First-principles data

r2SCAN meta-GGA gives CaZnGa₂O₅ [Cmcm] a formation enthalpy of -2.23 eV per atom. r2SCAN meta-GGA gives Ra₂SrMoO₆ [C2/m] a formation enthalpy of -2.82 eV per atom. SevenNet-l3i5+D3(BJ) (machine-learned potential) gives a 2D form of ordered Hf₀.₅Zr₀.₅SSe [Cm] (1-layer-thick film) a cleaving energy of 0.42 J/m2. r2SCAN+rVV10 gives ordered Rb₀.₆K₀.₄I [C2/m] a formation enthalpy of -1.70 eV per atom. DFT (PBEsol) gives Ta₂NbCN₂ [P3m1] a lattice parameter a of 2.959 Å, a c of 8.568 Å, a crystallographic density D_x of 12.64 g/cm^3 and a mean distance to the closest neighbouring atom of 2.210 Å. DFT (PBE) gives BaMgSnS₄ [I4̄] a magnetic moment per atom of 0.00 μB per atom. DFT-LDA predicts that SnPbZrRuO₆ [R3m] (SL with (m, n) = (2, 2)) has a calculated bandgap of 0.00 eV. As measured, unstrained ZrN (rock-salt, Fm-3m) has a resistivity of 13.6 μΩ cm (bulk, approximate). r2SCAN meta-GGA predicts that rocksalt ZrN [Fm3̄m] (biaxially strained by +3.6% in the (001) plane) has an electron-phonon resistivity at 300 K of 21.3 micro-ohm cm.